Calculated properties

r²SCAN+rVV10 predicts that AgInS2 in P3m1 has an abs. cross section per particle volume (small sphere in water, 400–700 nm) of 3.9 μm²/μm³ and an abs. cross section per particle volume (small sphere in water, 700–1350 nm) of 2.0 μm²/μm³.

r2SCAN gives ZnAl7 in Fm-3m an abs. cross section per particle volume (small sphere in water, 400–700 nm) of 3.0 μm²/μm³ and an abs. cross section per particle volume (small sphere in water, 700–1350 nm) of 1.1 μm²/μm³.

r2SCAN predicts that cubic O3SrTa has an abs. cross section per particle volume (small sphere in water, 400–700 nm) of 35 μm²/μm³ and an abs. cross section per particle volume (small sphere in water, 700–1350 nm) of 34 μm²/μm³.

r²SCAN+rVV10 predicts that orthorhombic InPRa in No. 62 has an abs. cross section per particle volume (small sphere in water, 400–700 nm) of 11 μm²/μm³ and an abs. cross section per particle volume (small sphere in water, 700–1350 nm) of 3.9 μm²/μm³.

r2SCAN predicts that rhombohedral Al4Pd3Pt in No. 146 has an abs. cross section per particle volume (small sphere in water, 400–700 nm) of 15 μm²/μm³ and an abs. cross section per particle volume (small sphere in water, 700–1350 nm) of 4.4 μm²/μm³.

r2SCAN predicts that orthorhombic B6Nb2Ti2V in No. 65 has an abs. cross section per particle volume (small sphere in water, 400–700 nm) of 13 μm²/μm³ and an abs. cross section per particle volume (small sphere in water, 700–1350 nm) of 5.2 μm²/μm³.

r2SCAN gives TiPtZn in P-62m an abs. cross section per particle volume (small sphere in water, 400–700 nm) of 14 μm²/μm³ and an abs. cross section per particle volume (small sphere in water, 700–1350 nm) of 4.2 μm²/μm³.

r2SCAN predicts that Sc2RuZn4 in P4/nmm has an abs. cross section per particle volume (small sphere in water, 400–700 nm) of 13 μm²/μm³ and an abs. cross section per particle volume (small sphere in water, 700–1350 nm) of 2.9 μm²/μm³.

r2SCAN predicts that hexagonal yttrium dialuminide in No. 194 has an abs. cross section per particle volume (small sphere in water, 400–700 nm) of 12 μm²/μm³ and an abs. cross section per particle volume (small sphere in water, 700–1350 nm) of 4.5 μm²/μm³.

r2SCAN gives tetragonal PdTi2Zn in No. 139 an abs. cross section per particle volume (small sphere in water, 400–700 nm) of 18 μm²/μm³ and an abs. cross section per particle volume (small sphere in water, 700–1350 nm) of 6.4 μm²/μm³.

r2SCAN predicts that orthorhombic La2Pt5Zn5 in No. 47 has an abs. cross section per particle volume (small sphere in water, 400–700 nm) of 23 μm²/μm³ and an abs. cross section per particle volume (small sphere in water, 700–1350 nm) of 5.2 μm²/μm³.

r²SCAN+rVV10 predicts that rhombohedral Ac2BrIr in No. 166 has an abs. cross section per particle volume (small sphere in water, 400–700 nm) of 13 μm²/μm³ and an abs. cross section per particle volume (small sphere in water, 700–1350 nm) of 11 μm²/μm³.

r2SCAN predicts that cubic CsCmO3 in No. 221 has an abs. cross section per particle volume (small sphere in water, 400–700 nm) of 35 μm²/μm³ and an abs. cross section per particle volume (small sphere in water, 700–1350 nm) of 12 μm²/μm³.

r2SCAN predicts that Tb2Al3Ge4 in Cmce has an abs. cross section per particle volume (small sphere in water, 400–700 nm) of 9.2 μm²/μm³ and an abs. cross section per particle volume (small sphere in water, 700–1350 nm) of 2.9 μm²/μm³.

r2SCAN gives orthorhombic DyGa in No. 63 an abs. cross section per particle volume (small sphere in water, 400–700 nm) of 19 μm²/μm³ and an abs. cross section per particle volume (small sphere in water, 700–1350 nm) of 7.0 μm²/μm³.

r2SCAN gives tetragonal AgZr2 in No. 139 an abs. cross section per particle volume (small sphere in water, 400–700 nm) of 13 μm²/μm³ and an abs. cross section per particle volume (small sphere in water, 700–1350 nm) of 4.2 μm²/μm³.